NaAcFeH₆ [P3m1] | PBEsol (remark: doubtful) | total (electronic + ionic) dielectric constant 15.9
LiTlAgInSe₄ [I4̄] | DD-r²SCANH with spin-orbit coupling | minimum direct energy gap less the fundamental gap with the dielectric-dependent hybrid DD-r²SCANH 0.00 eV
Y2ZnO4 [C2/m], (311) surface, ending in ZnO (out of Y2ZnO4) over Y2O3 (out of Y2ZnO4) and Y2ZnO4, from the bulk band edges | r2SCAN | conduction band minimum below the vacuum level 2.40 eV
YPt₃/6H-SiC(0001̄) Schottky junction | r2SCAN | interfacial energy per unit area (γ_int) 0.95 J m⁻²
AgPdF₄ [C2/m], temperature: 300 K | r2SCAN | percentage ratio of third-order to harmonic forces under classical thermal sampling 23 | 100 × τ_4ph⁻¹/τ_total⁻¹ for heat-carrying modes 21 | wave-like tunneling share of κL in percent 15
BiIn₃S₄ [Cc] | r²SCAN+rVV10 | In–S nearest-neighbor distance 2.50 Å | Bi–S nearest-neighbor distance 2.62 Å
Ba5Sn2P6 [Pbam] | r²SCAN+rVV10 | Sn–P nearest-neighbor distance 2.51 Å | Ba–P nearest-neighbor distance 3.16 Å
C20H44Li2N4 [P-1], N vacancy, site 2i at 0.11 0.59 0.21 | r²SCAN+rVV10 with HSE06 band edges (remark: further charges may be stable) | zero-phonon line energy E_ZPL for capture of a hole by the defect with charge -1 2.63 eV | lattice relaxation energy for hole capture by the -1 charge state 1.15 eV | photoluminescence peak energy for radiative recombination of a valence-band hole with the defect in charge state -1 1.48 eV | full width at half maximum of the emission band at 300 K for hole capture at charge -1 0.69 eV
AlN [P4₂/mnm] | r2SCAN | bulk modulus B 199 GPa; vs lab value: AlN (P63mc): bulk modulus 205 GPa
La₅MgRe₃O₁₆ [P1̄] | r2SCAN | stiffness coefficient c24 -3.1 GPa | stiffness coefficient c25 9.3 GPa | stiffness coefficient c26 -6.2 GPa | stiffness coefficient c34 -3.6 GPa | stiffness coefficient c35 3.7 GPa | stiffness coefficient c36 -13.1 GPa
BaRhAgSn2 [I-4m2] | r2SCAN | plasma frequency 4.37 eV | √⟨v_F²⟩ 5.12 ×10⁵ m/s | product of resistivity and mean free path 13.9 ×10⁻¹⁶ Ω m² | smallest intraband plasma frequency 4.25 eV | highest plasma frequency ωp in any direction 4.43 eV | product of bulk resistivity and mean free path (ρ0λ) along the optimal axis 12.6 ×10⁻¹⁶ Ω m²
Be₂Zn₃S₄Se [I4̄m2] | PBEsol | lowest optical-branch frequency at the BZ center (negative for an imaginary mode) 71.98 cm^-1 | relative permittivity εr (electronic contribution, averaged over directions) 5.967 | orientation-averaged phonon thermal conductivity at 300 K 24.18 W/mK | κph(300 K) perpendicular to the c axis 27.84 W/mK | lattice thermal conductivity (κxx + κyy + κzz)/3 at 300 K with one isotope per element 26.49 W/mK | n∞ (orientational average) 2.443
NiPt [Pmc2₁] | r2SCAN | mean atomic volume 13.2 Å³ per atom
C2H6N4Se2 [P21/c] | rVV10 | mean atomic volume 11.4 Å³ per atom
Hf3Co2Si3 [Cmcm] | r2SCAN | density of states at the Fermi energy 0.50 per eV per atom
YPdGe₂ [R3̄m] | r2SCAN | optical reflectivity R at 450 nm 47 % | optical reflectivity R at 550 nm 49 % | optical reflectivity R at 633 nm 50 % | optical reflectivity R at 650 nm 49 %
Sc₆CoAl₃ [P2₁/m] | r2SCAN | mean atomic volume 19.7 Å³ per atom
Y₄ZnGa₃ [Imm2] | r2SCAN | stiffness coefficient c11 95.1 GPa | stiffness coefficient c12 59.6 GPa | stiffness coefficient c13 43.6 GPa | stiffness coefficient c22 116 GPa | stiffness coefficient c23 37.2 GPa | stiffness coefficient c33 136 GPa
monazite-type BiPO₄, temperature: 300 | HSE06 | BTE-predicted c-direction phonon thermal conductivity κph at 300 K in HSE06 1.29 W/mK
NbFeSb [F-43m] | r²SCAN+D3 | C33 355 GPa | C44 74.9 GPa | C66 74.9 GPa
Cs₂SrInSb₂ [Ibam] | r²SCAN+rVV10 | mean Bader effective charge QB of Cs 0.68 e | mean Bader effective charge QB of Sr 1.31 e | mean Bader effective charge QB of In 0.20 e | mean Bader effective charge QB of Sb -1.43 e
NbWCo4 [P-3m1], Ti substituting for Nb, 1 in 6 | r2SCAN | ΔE_sub -0.31 eV
Sr₃Al₂As₄ [C2/c], interstitial H (Hᵢ) | r²SCAN+rVV10 with HSE06 band edges | (+/-) thermodynamic transition level above the valence band edge 0.35 eV | (+/-) thermodynamic transition level below the conduction band edge 1.42 eV
Ba3Sr4La3Gd3NiTe12 [P1] | r2SCAN (remark: the magnetic order is undecided) | net spin moment 0.86 μB per atom